First-principles data

Compound	Space group	lab value	Method	Remark	Formation energy [eV per atom]
Y₄Co₄Ga	C2/m, no. 12	-	r2SCAN meta-GGA	-	-0.22
CuSn(BO₃)₂	P-1, no. 2	-	r²SCAN+U	-	-2.08
CsNaPuBr₆	P-31c, no. 163	-	r²SCAN+rVV10	-	-1.74
TaReB₄	Pmma, no. 51	-	r2SCAN meta-GGA	-	-0.44
MoMn₃AlAs₄	P2₁/m, no. 11	-	r²SCAN+rVV10	-	-0.35
Chevrel-phase TbMo₆S₈	-	-	r2SCAN meta-GGA	-	-1.07
LiSn	P2/m, no. 10	LiSn (ζ): formation enthalpy = -70.2 kJ/mol	DFT (PBEsol)	-	-0.38
Na₂Sn₃I₈	C2/m, no. 12	-	r²SCAN+rVV10	-	-0.79
BiScO4	P2/c	-	HSE06 hybrid DFT	-	-1.97
Sr₂Pt₃Sn	R-3m, no. 166	-	HSE06 hybrid DFT	-	-0.91
CsICl6	R-3	-	HSE06 hybrid DFT	-	-0.63
Na3Sr9Ag2	P-3m1	-	r2SCAN meta-GGA	-	-0.03
Ca₂YRuO₆	Pc, no. 7	-	r2SCAN meta-GGA	-	-2.73
Fe₄SnAs₁₂	Im-3, no. 204	-	r2SCAN meta-GGA	-	-0.05
Cu₆AlSn	P-6m2, no. 187	-	r2SCAN meta-GGA	-	-0.06
ZnCrF₄	P-1, no. 2	-	r²SCAN+U	-	-2.65
CuHf₂O₅	P2₁/c, no. 14	-	r2SCAN meta-GGA	-	-3.00
Bi₁₂SiO₂₀	I23, no. 197	-	revPBE	-	-1.22
Fr₂CuF₈	I4/mmm, no. 139	-	r2SCAN meta-GGA	-	-1.80
V₁₉Te₁₆	Pm, no. 6	-	r²SCAN+rVV10	-	-0.54
RaIn₂O₄	P2₁/m, no. 11	-	r2SCAN meta-GGA	-	-2.11
IrPdB	Fdd2, no. 43	-	r2SCAN meta-GGA	-	-0.31
SbCl2F5	P-1	-	r²SCAN+rVV10	-	-1.84
Sr₂CaRuO₆	I4/m, no. 87	-	DFT (PBEsol)	-	-2.26
Ag₂MgSiTe₄	I-42m, no. 121	-	r²SCANh	-	-0.38
Tl₅AuCl₈	I-4, no. 82	-	r²SCAN+rVV10	-	-1.00
FeCoPd2AsP	I212121	-	AM05	doubtful: it includes the strain energy of another functional's geometry	-0.50
Ru₂C	Pnnm, no. 58	-	r²SCAN+SOC	-	0.30
Ti₃Si₄C₇	R3m, no. 160	-	DFT (PBEsol)	-	-0.14
In₂GaPSb₂	P3m1, no. 156	-	r2SCAN meta-GGA	-	-0.24
Ta₂MoCN₂	Pm, no. 6	-	r²SCAN+D3(BJ)	-	-0.81
ScZrAg₄Ga₂	P-6m2, no. 187	-	DFT-LDA	doubtful: it includes the strain energy of another functional's geometry	-0.24